Computed values

r2SCAN+rVV10 predicts that the CdS (10-10) (P6_3mc)/Cu2HgSiSe4 (010) (Pmn2_1) interface has a separation work of 0.82 J/m2, a shortest nearest-neighbor distance across the interface of 2.25 Å and an interfacial dipole shift of 0.51 eV.

LDA gives cubic FeH6Pb2 (Fm-3m, no. 225) a K0 of 62 GPa.

LAK gives monoclinic BiMg4N6Nb (Cm, no. 8) an electron effective mass m* of 0.57 m_0.

r2SCAN+rVV10 with HSE06 band edges predicts that strontium at the potassium position (SrK) in orthorhombic KF·2H2O (Pmc2_1, no. 26) (in the growth that favours it most) has a defect formation energy of the +1 charge state for EF at the valence band edge of -3.14 eV and a defect formation energy of the -1 charge state for EF at the valence band edge of 8.58 eV.

r²SCAN gives the (001) surface of orthorhombic O6PbTa2 (Pnma, no. 62) a γ_surf of 0.75 J/m2.

r²SCAN gives orthorhombic Al4CaCu (Cmcm, no. 63) a resistivity–mean free path product along the worst axis of 28.5 ×10⁻¹⁶ Ω m².

r²SCAN gives trigonal Ge6La2Rh (P-3m1, no. 164) a density of states at the Fermi level of 0.30 per eV per atom.

HSE gives triclinic Cl10La6Os (P-1, no. 2) a theoretical direct band gap of 0.72 eV, a theoretical band gap with SOC of 0.65 eV and a theoretical min. direct gap (incl. SOC) of 0.74 eV.

r2SCAN + SOC predicts that perovskite GeO3Sr (remark: The undoped crystal's own electrons and holes change the coefficient by 10 μV/K or more up to 10¹⁹ per cm³ at 900 K, and the second set's often at heavier doping and lower temperature too. Those values hang on the gap, and on giving electrons and holes the same relaxation time. r2SCAN usually makes a gap too narrow. HSE06 gives these bands a gap of 2.01 eV) has an intrinsic S at 600 K of -598 μV K⁻¹ and an intrinsic S at 900 K of -385 μV K⁻¹.

r²SCAN predicts that orthorhombic CuPd3Zn (Cmcm, no. 63) has a bare conduction-electron plasma energy Ep of 5.39 eV, a lowest bare plasma energy over all polarisations of 5.09 eV, a −ε1/ε2 at 633 nm of 0.46, an αs (opaque sample) of 35 %, a luminous transmittance of a 10 nm thick film of 28 % and a hyperbolic bandwidth of 0.00 eV.

r²SCAN predicts that tetragonal InRh4SnZn2 (P4/mmm, no. 123) has a bare plasma frequency ωpl of 4.79 eV, an rms band velocity at the Fermi level of 9.11 ×10⁵ m/s, a resistivity–mean free path product (ρλ) of 21.4 ×10⁻¹⁶ Ω m², a plasma frequency along the direction where it is lowest of 4.78 eV, a maximum Drude plasma frequency of 4.82 eV and a product of resistivity and electron mean free path along the most favourable axis of 21.1 ×10⁻¹⁶ Ω m².

MACE-MPA-0 (machine-learned potential) gives Pd3Cu7 (C2/m) (+1.2% uniaxial strain along [001]) an E_strain of 0.845 meV per atom and a uniaxial stress (+ tensile, − compressive) of 1.673 GPa.